| Formula | Space group | Method | Remark | Result |
|---|---|---|---|---|
| orthorhombic SrPd2Zn3 | Cmcm | r2SCAN | - | volume of the unit cell (Z = 4) 456.5 Å³; volume per atom 19.02 Å³ |
| thortveitite-type Mg2As2O7 | C2/m | PBEsol | - | volume of the unit cell 261.4 Å³; number of formula units Z 2; volume per atom 11.88 Å³ |
| orthorhombic ordered Cd0.25Mg0.75Te | Pmm2 | HSE12 | - | volume of the unit cell (8 atoms) 271.1 Å³; volume per atom 33.88 Å³ |
| tetragonal MnTlAl2 | I4/mmm | HSE06 | not the ground state | volume of the unit cell (Z = 2) 153.9 Å³ |
| cubic Na2YAuCl6 | Fm-3m | PET-OMat-S (machine-learned potential) | - | volume of the unit cell 1208 Å³; number of formula units Z 4 |
| rhombohedral CsRb2Cu3(AsO4)2 | R-3m | r2SCAN | - | volume of the unit cell (hexagonal axes) 869.8 Å³; number of formula units Z 3 |
| hexagonal Zr6RuTeSe | P-6 | r2SCAN-L | - | volume of the unit cell (9 atoms) 188.1 Å³ |
| trigonal CoAg | P3m1 | EAM (force field) | - | volume of the unit cell 57.07 Å³; number of atoms in the cell 4; volume per atom 14.27 Å³ |
| hexagonal V3S4 | P6_3/m | WC | - | volume of the unit cell (Z = 2) 226.6 Å³ |
| tetragonal BaGaSiF | P4/nmm | r2SCAN | - | volume of the unit cell (Z = 2) 173.8 Å³; volume per atom 21.73 Å³ |
| TaNi3 | Pm-3m | PBEsol | - | volume of the unit cell (4 atoms) 48.05 Å³ |
| fcc Cu | - | r2SCAN | - | volume of the unit cell (4 atoms) 45.72 Å³; volume per atom 11.43 Å³ |
| rhombohedral ZnAlSbTe | R3m | r2SCAN+rVV10 | - | volume of the unit cell (hexagonal axes) 688.8 Å³; number of atoms in the cell 24 |
| orthorhombic Y3Ni | Pnma | PET-OMat-S (machine-learned potential) | - | volume of the unit cell 419.5 Å³; number of formula units Z 4 |
| rhombohedral LaNi2In | R-3m | r2SCAN+SOC | - | volume of the unit cell (hexagonal axes, 12 atoms) 241.5 Å³ |
| KIF6 | Pmn21 | r2SCAN | - | volume of the unit cell (Z = 2) 301.1 Å³ |
| trigonal Fe3Al2Si | P-3m1 | r2SCAN | - | volume of the unit cell 67.14 Å³; number of formula units Z 1 |
| tetragonal AlN | P4_2/mnm | r2SCAN | - | volume of the unit cell (Z = 4) 86.44 Å³ |
| SnHgS2 | P-3m1 | PET-OMAD-S (machine-learned potential) | - | volume of the unit cell 100.4 Å³; number of atoms in the cell 4; volume per atom 25.10 Å³ |
| monoclinic NbP2 | C2/m | r2SCAN+D3(BJ) | - | volume of the unit cell 189.9 Å³; number of atoms in the cell 12 |
| trigonal AuCo5Sn6 | P-3m1 | LDA | doubtful | volume of the unit cell 202.3 Å³; number of formula units Z 1 |
| monoclinic WV3Si2Ge2 | Pm | SevenNet-0 (machine-learned potential) | doubtful: it relaxed to a cell whose proportions differ from the given one's by over 8% | volume of the unit cell 117.1 Å³; number of formula units Z 1 |
| orthorhombic ordered Mg0.75Zn0.25S | Cmmm | SevenNet-0 (machine-learned potential) | - | volume of the unit cell 280.5 Å³; number of atoms in the cell 16; volume per atom 17.53 Å³ |
| trigonal TiTaAl2 | P3m1 | PBE | - | volume of the unit cell 205.9 Å³; number of atoms in the cell 12 |
| triclinic C16H4F6P2O2 | P-1 | r2SCAN+D3(BJ) | - | volume of the unit cell (30 atoms) 353.6 Å³ |
| orthorhombic TbMoFe11 | Imm2 | PBE | - | volume of the unit cell (Z = 2) 337.2 Å³ |
| tetragonal Sr2BiTaO6 | P4/mmm | PBE | - | volume of the unit cell (10 atoms) 156.7 Å³ |
| trigonal PdCo2Si6 | P-3m1 | MACE-MPA-0 (machine-learned potential) | - | volume of the unit cell 126.0 Å³; number of atoms in the cell 9 |
| hexagonal Ti2Ga | P-62m | LDA | - | volume of the unit cell (6 atoms) 93.05 Å³ |
| rocksalt KCl | - | SevenNet-0+D3(BJ) (machine-learned potential) | - | volume of the unit cell 246.3 Å³; number of formula units Z 4 |
| rhombohedral HfTi2V2N5 | R3m | PBE | - | volume of the unit cell (hexagonal axes, Z = 3) 290.6 Å³; volume per atom 9.686 Å³ |
| orthorhombic ordered Mg0.5Cd0.5Se0.25Te0.75 | Fmm2 | LDA | - | volume of the unit cell 1010 Å³; number of atoms in the cell 32 |